Calculated properties

formula & space group & functional & volume of the conventional unit cell (hexagonal axes) [Å³] & number of formula units Z & volume per atom [Å³] \\
\hline
BeZn3STe3 & R3m & r2SCAN & 594.6 & 3 & 24.77 \\